Compound & Space group & Case & Theory & Remark & Result \\
\hline
cubic GaN (110) on LaTaO$_4$ (100) & - & - & r2SCAN+rVV10 & - & work of separation 1.20 J/m²; shortest distance across 1.95 Å; interface dipole 1.15 eV \\
Br$_2$Ce$_2$O$_{17}$Te$_7$ & P2/c & - & DFT-r2SCAN & - & field gradient Vzz (Ce) 14.2 ×10²¹ V/m²; field gradient's asymmetry (Ce) 0.58; field gradient Vzz (Br) -6.94 ×10²¹ V/m²; field gradient's asymmetry (Br) 0.99; quadrupole coupling size (Br) 51.8 MHz; highest NQR line (Br) 29.9 MHz \\
Ba$_4$FSb$_2$ & I4/mmm & - & r2SCAN+rVV10 & - & electrons per atom (filled shells, Ba 5p) 6.0; band centre from the Fermi level (filled shells, Ba 5p) -15.10 eV; electrons per atom (filled shells, Sb 5s) 1.8; band centre from the Fermi level (filled shells, Sb 5s) -9.32 eV; electrons per atom (filled shells, Sb 5p) 4.8; band centre from the Fermi level (filled shells, Sb 5p) -2.55 eV \\
Cu8Si & I4/mmm & - & DFT-r2SCAN & - & volume 11.5 Å³ per atom \\
GeMnS$_3$ & P2$_1$/m & - & r2SCAN+rVV10 & - & density 3.79 g/cm³; energy above competing phases 96 meV/atom; cohesive energy 3.95 eV/atom; states at Fermi level 0.15 per eV per atom \\
Al$_3$Co$_8$Fe$_4$Si & Pm$\bar{3}$m & - & PBEsol+DMFT & - & largest lasting moment of a d shell in the paramagnet 2.569 μB; largest instantaneous moment of a d shell 2.777 μB \\
PtRuW & P4/nmm & with the lattice vectors of WPtCu & DFT-HSE06 & - & calculated band gap 0.00 eV \\
CaMnO$_6$SrW & F$\bar{4}$3m & - & r2SCAN+U & - & energy of formation -2.69 eV per atom \\
Cs2SnSe2S & C2/m & - & r2SCAN+rVV10 & - & volume 38.3 Å³ per atom \\
Ag$_2$HfRb$_2$Se$_4$ & C222 & - & DFT-HSE06 & - & mean electron mass 0.33 electron masses \\
Y13In2 & P-1 & - & DFT-r2SCAN & - & net moment 0.00 μB per atom \\
Sc5Zr2N8 & Immm & - & DFT-r2SCAN & the magnetic order is undecided & net moment 0.07 μB per atom \\